First-principles data

PBEsol+DMFT gives a FeGaHfRu(1 1 0) slab (space group F-43m, #216) (film thickness 8.6 Å) a largest lasting moment of a d shell in the paramagnet of 2.054 μB and a largest instantaneous moment of a d shell of 2.431 μB.